When monoclinic TaTe2 [C2/m] is calculated with rev-vdW-DF2, the total magnetic moment is 0.00 μB/formula unit. We ran PBE on Mn2NiCo [Pmm2] (remark: another spin order may be lower) and found that its total magnetic moment is 0.66 μB/formula unit. We ran r2SCAN+rVV10 on orthorhombic RbGd2AgS4 [Cmcm] and found that its total magnetic moment is 0.00 μB/formula unit. We ran r2SCAN on Zr5NiSn3 [P63/mcm] and found that its total magnetic moment is 0.00 μB/formula unit. When orthorhombic NiCoFeO2(BO3) [Pbam] is calculated with r2SCAN+U (remark: the magnetic order is undecided), the total magnetic moment is 3.00 μB/formula unit. When hexagonal Li6CoSn2 [P-62m] is calculated with LDA (remark: another spin order may be lower), the total magnetic moment is 1.01 μB/formula unit. We ran rSCAN on cubic Co3PdC [Pm-3m] (remark: another spin order may be lower) and found that its total magnetic moment is 5.57 μB/formula unit. When Rh2GaPb [P63/mmc] is calculated with r2SCAN, the total magnetic moment is 0.00 μB/formula unit. We ran r2SCAN+rVV10 on monoclinic Ge5O8F4 [P2/m] and found that its total magnetic moment is 0.00 μB/formula unit. When Na3LiTi2O6 [C2/m] is calculated with HSE06, the total magnetic moment is 0.00 μB/formula unit. When tetragonal Mn5B2P [I4/mcm] is calculated with r2SCAN, the total magnetic moment is 10.52 μB/formula unit. When rhombohedral Ba2MnReO6 [R-3m] is calculated with r2SCAN, the total magnetic moment is 2.0 μB/formula unit. We ran r2SCAN on orthorhombic SrMg2Pd [Cmcm] and found that its total magnetic moment is 0.00 μB/formula unit. We ran HSE06 on monoclinic NbFeIrNi [P2/m] (remark: another spin order may be lower) and found that its total magnetic moment is 1.92 μB/formula unit. We ran HSE06+D3 on monoclinic Ag2Ga2Se3S [C2] and found that its total magnetic moment is 0.00 μB/formula unit. When Eu2SiO4 [P21/c] is calculated with PBE+U, the total magnetic moment is 14.0 μB/formula unit.